First-principles data

[PBE0-1/3] Ti₂RuNiBi₂ (No. 122): calculated minimum direct energy gap = 1.808 eV
[DFT-PBEsol] Mg₂TiO₄ (No. 164), using the Mg₂SiO₄ cell parameters: calculated minimum direct energy gap = 4.502 eV
[DFT-HSE06] Li₂BaAsP (No. 107): calculated minimum direct energy gap = 1.040 eV
[r2SCAN+D3(BJ)] InSbSeTe₂ (No. 160), at p = 2 GPa (remark: doubtful: the gap is so narrow that the bands may be crossed or inverted): calculated minimum direct energy gap = 0.250 eV
[PBE0] Al4GaAs5 (I-4): calculated minimum direct energy gap = 3.174 eV
[GW (G0W0 from HSE06)] CsH₂N (No. 11): calculated minimum direct energy gap = 4.724 eV
[HLE17] CuYSe2 (P3m1): calculated minimum direct energy gap = 1.367 eV
[PBE0] NaAlO₂ (No. 194), using the AgAlO₂ cell parameters: calculated minimum direct energy gap = 3.992 eV